{"compound": "In7Al", "space_group": "P-6m2", "method": "r2SCAN", "electronic density of states near the Fermi level (within about 0.2 eV) [states/eV per atom]": 0.435}